## PbWO4I (C2/m)
r²SCAN+rVV10 results
hole mass (along b): 1.1 m_e
hole mass (at 2° from c): 2.5 m_e
hole mass (at 2° from the normal to the bc plane): 26 m_e

## KNH2SO3 (Pbcm, orthorhombic)
DFT (r2SCAN) results
hole mass (along b): 3.1 m_e
hole mass (along a): 5.2 m_e
hole mass (along c): 18 m_e

## Y3ScTe6 (R-3)
r²SCAN+rVV10 results
hole mass (in the ab plane): 0.66 m_e
hole mass (along c): 0.70 m_e

## Tl2MgNpSe4 (P2/m, monoclinic)
r²SCAN+rVV10 results
hole mass (at 12° from the normal to the ab plane): 0.27 m_e
hole mass (at 12° from a): 1.4 m_e
hole mass (along b): 2.1 m_e